Computed values

Ga₃Hf [Fmmm] by PET-OMAD-S (machine-learned potential) → volume of the conventional unit cell 265.3 Å³, number of formula units Z 4, volume per atom 16.58 Å³
Ga3Al3P5As [Pmm2] by PET-MAD-S 1.6 (machine-learned potential) → cell volume V (Z = 1) 249.4 Å³, volume per atom 20.78 Å³
ditantalum pentoxide (Ta₂O₅) [Cmmm] by r2SCAN → volume of the unit cell 194.0 Å³, number of formula units Z 2
Ta₂CaSrO₆ [I-42m] by PBE → cell volume V 261.1 Å³, number of formula units Z 2
IrPdRuSi₆ [P3m1] by LDA → unit cell volume 135.4 Å³, number of atoms in the cell 9
Cd₆PtPdSr₂ [Amm2] by PET-OMAD-S (machine-learned potential) → unit cell volume (20 atoms) 478.0 Å³, volume per atom 23.90 Å³
MgZn3O4 [C2/m] by SevenNet-l3i5 (machine-learned potential) → volume of the conventional unit cell 161.0 Å³, number of atoms in the cell 16
CrSb₂S₄Br [C2/m] by r2SCAN+rVV10 → unit cell volume (Z = 2) 365.4 Å³
Cd₂SSe [P3m1] by PET-MAD-S 1.6 (machine-learned potential) → unit cell volume 108.1 Å³, number of atoms in the cell 4
Ga₄As₃Bi [P-43m] by PBEsol → unit cell volume (Z = 1) 200.1 Å³, volume per atom 25.01 Å³
CsB2C4N [Amm2] by r2SCAN → unit cell volume 946.6 Å³, number of formula units Z 8, volume per atom 14.79 Å³
YPtSb [F-43m] by PBEsol → conventional cell volume (Z = 4) 277.6 Å³
ZrSnSr₂O₆ [P4/mmm] by rigid-ion Morse (force field) → unit cell volume (Z = 1) 139.5 Å³
TiZrCN [P4/mmm] by r2SCAN → cell volume 45.09 Å³, number of atoms in the cell 4, volume per atom 11.27 Å³
WC-type ruthenium monoboride by LDA → cell volume V 19.61 Å³, number of atoms in the cell 2
SbSO [I4/mmm] by HSE06 → volume of the conventional unit cell (Z = 4) 208.0 Å³, volume per atom 17.33 Å³
Ga₆P₃As₂Sb [P-4m2] by TM → cell volume 265.4 Å³, number of formula units Z 1
TeSO₄ [Cc] by r2SCAN+rVV10 → cell volume (24 atoms) 346.6 Å³, volume per atom 14.44 Å³
TiSiC₂ [P6₃mc] by PBE → volume of the conventional unit cell 94.46 Å³, number of formula units Z 2
Mg3Zn4O7 [Imm2] by PBEsol → cell volume (28 atoms) 331.0 Å³, volume per atom 11.82 Å³
SnAl₂La₅ [I4/mcm] by r2SCAN → unit cell volume (32 atoms) 1023 Å³, volume per atom 31.96 Å³
BSF [P2₁/m] by r2SCAN+D3(BJ) → cell volume 90.59 Å³, number of atoms in the cell 6, volume per atom 15.10 Å³
In₂PAs [P-4m2] by PBE → cell volume 112.1 Å³, number of atoms in the cell 4
1T-chromium disulfide by SCAN+rVV10 → unit cell volume (3 atoms) 48.36 Å³
Ga₂Co₂LaB [P4/mmm] by r2SCAN → volume of the unit cell 90.78 Å³, number of atoms in the cell 6
Au₄Rb₃Cs₃I₂ [C2/m] by MS1 → unit-cell volume (24 atoms) 1235 Å³, volume per atom 51.48 Å³
half-Heusler IrHfSb by HSE06 → unit cell volume (Z = 4) 246.4 Å³
PbS2 [Pnnm] by LDA → unit cell volume 157.6 Å³, number of atoms in the cell 6
InGa5AlAs7 [R3m] by HSE06 → unit cell volume (hexagonal axes, Z = 3) 995.6 Å³
CrLaS₃ [R-3] by r2SCAN → conventional cell volume (hexagonal axes) 608.6 Å³, number of atoms in the cell 30
Pd₂RuMg₃Ge₃ [P-62m] by PET-OMat-S (machine-learned potential) → volume of the conventional unit cell 147.7 Å³, number of formula units Z 1
tantalum(IV) oxide (TaO₂) [I4₁/amd] by MACE-MPA-0 (machine-learned potential) → volume of the conventional unit cell 148.2 Å³, number of formula units Z 4